DFT results

Formula, Symmetry, System, Theory, Remark, Result
Ca3SnTe4, P4/mmm, electrons, r2SCAN + SOC, "The undoped crystal's own electrons and holes change the coefficient by 10 μV/K or more up to 10¹⁸ per cm³ at 900 K, and the second set's often at heavier doping and lower temperature too. Those values hang on the gap, and on giving electrons and holes the same relaxation time. r2SCAN usually makes a gap too narrow. HSE06 gives these bands a gap of 0.86 eV", Seebeck coefficient at 600 K (doping 1e+18 per cm³) -497 μV/K; Seebeck coefficient at 600 K (doping 1e+19 per cm³) -307 μV/K; Seebeck coefficient at 600 K (doping 1e+20 per cm³) -154 μV/K; Seebeck coefficient at 600 K (doping 1e+21 per cm³) -50 μV/K
Ga2AlTe3, C2/m, electrons, HSE06 + SOC, -, Seebeck coefficient at 600 K (doping 1e+18 per cm³) -636 μV/K; Seebeck coefficient at 600 K (doping 1e+19 per cm³) -439 μV/K; Seebeck coefficient at 600 K (doping 1e+20 per cm³) -253 μV/K; Seebeck coefficient at 600 K (doping 1e+21 per cm³) -110 μV/K
ordered CuIn0.5Ga0.5O2, No. 164, hole transport, HSE06 + SOC, -, Seebeck coefficient at 600 K (doping 1e+18 per cm³) 845 μV/K; Seebeck coefficient at 600 K (doping 1e+19 per cm³) 646 μV/K; Seebeck coefficient at 600 K (doping 1e+20 per cm³) 448 μV/K; Seebeck coefficient at 600 K (doping 1e+21 per cm³) 249 μV/K
ordered Ba0.75Sr0.25MoO4, No. 1, CB electrons, r2SCAN + SOC, -, Seebeck coefficient at 600 K (doping 1e+18 per cm³) -739 μV/K; Seebeck coefficient at 600 K (doping 1e+19 per cm³) -541 μV/K; Seebeck coefficient at 600 K (doping 1e+20 per cm³) -343 μV/K; Seebeck coefficient at 600 K (doping 1e+21 per cm³) -155 μV/K
NaGaCr2O8, No. 12, hole transport, r2SCAN + SOC, -, Seebeck coefficient at 600 K (doping 1e+18 per cm³) 757 μV/K; Seebeck coefficient at 600 K (doping 1e+19 per cm³) 559 μV/K; Seebeck coefficient at 600 K (doping 1e+20 per cm³) 360 μV/K; Seebeck coefficient at 600 K (doping 1e+21 per cm³) 164 μV/K
BaAg2SiSe4, No. 121, CB electrons, r2SCAN + SOC, "The undoped crystal's own electrons and holes change the coefficient by 10 μV/K or more up to 10¹⁸ per cm³ at 900 K, and the second set's often at heavier doping and lower temperature too. Those values hang on the gap, and on giving electrons and holes the same relaxation time. r2SCAN usually makes a gap too narrow. HSE06 gives these bands a gap of 1.21 eV", Seebeck coefficient at 600 K (doping 1e+18 per cm³) -373 μV/K; Seebeck coefficient at 600 K (doping 1e+19 per cm³) -187 μV/K; Seebeck coefficient at 600 K (doping 1e+20 per cm³) -61 μV/K
TaO(PO4), Pnma, electrons, HSE06 + SOC, -, Seebeck coefficient at 600 K (doping 1e+18 per cm³) -708 μV/K; Seebeck coefficient at 600 K (doping 1e+19 per cm³) -509 μV/K; Seebeck coefficient at 600 K (doping 1e+20 per cm³) -312 μV/K; Seebeck coefficient at 600 K (doping 1e+21 per cm³) -110 μV/K
ScNbPt2Sn2, Pmn21, electrons, r2SCAN + SOC, "The undoped crystal's own electrons and holes change the coefficient by 10 μV/K or more up to 10¹⁸ per cm³ at 600 K and up to 10¹⁹ at 900 K, and the second set's often at heavier doping and lower temperature too. Those values hang on the gap, and on giving electrons and holes the same relaxation time. HSE06 gives these bands a gap of 0.88 eV", Seebeck coefficient at 600 K (doping 1e+18 per cm³) -428 μV/K; Seebeck coefficient at 600 K (doping 1e+19 per cm³) -433 μV/K; Seebeck coefficient at 600 K (doping 1e+20 per cm³) -245 μV/K; Seebeck coefficient at 600 K (doping 1e+21 per cm³) -95 μV/K
Sr2As6O11, No. 1, hole transport, HSE06 + SOC, -, Seebeck coefficient at 600 K (doping 1e+18 per cm³) 694 μV/K; Seebeck coefficient at 600 K (doping 1e+19 per cm³) 496 μV/K; Seebeck coefficient at 600 K (doping 1e+20 per cm³) 299 μV/K; Seebeck coefficient at 600 K (doping 1e+21 per cm³) 111 μV/K
BaAu2O4, No. 88, CB electrons, r2SCAN + SOC, "The electrons are so heavy that they may hop rather than move in bands, which the calculation assumes", Seebeck coefficient at 600 K (doping 1e+18 per cm³) -795 μV/K; Seebeck coefficient at 600 K (doping 1e+19 per cm³) -596 μV/K; Seebeck coefficient at 600 K (doping 1e+20 per cm³) -398 μV/K; Seebeck coefficient at 600 K (doping 1e+21 per cm³) -199 μV/K
Rb2PdC2, No. 164, CB electrons, HSE06 + SOC, -, Seebeck coefficient at 600 K (doping 1e+18 per cm³) -604 μV/K; Seebeck coefficient at 600 K (doping 1e+19 per cm³) -407 μV/K; Seebeck coefficient at 600 K (doping 1e+20 per cm³) -216 μV/K; Seebeck coefficient at 600 K (doping 1e+21 per cm³) -69 μV/K
Rb3ScCl6, No. 225, hole transport, HSE06 + SOC, -, Seebeck coefficient at 600 K (doping 1e+18 per cm³) 801 μV/K; Seebeck coefficient at 600 K (doping 1e+19 per cm³) 603 μV/K; Seebeck coefficient at 600 K (doping 1e+20 per cm³) 404 μV/K; Seebeck coefficient at 600 K (doping 1e+21 per cm³) 205 μV/K